Computed values

With HSE06@PBE, we obtain for NaCl-type barium selenide (+0.5% equibiaxial strain in (001)) a calculated lowest direct bandgap of 2.955 eV. Experimentally, unstrained BaSe (NaCl structure, Fm-3m) has a smallest direct gap of 3.66 eV (2 K, at X).